[r2SCAN+rVV10] BaCuNpSe₃ (P2₁/m): modulus of the Np atomic spin moment with SO coupling = 3.55 μ_B, spin contribution to the total magnetic moment with SOC = 3.88 μB per formula unit
[r2SCAN+rVV10] FrEuSb (P4/nmm): modulus of the Eu atomic spin moment with SO coupling = 6.89 μ_B, spin contribution to the total magnetic moment with SOC = 6.98 μB per formula unit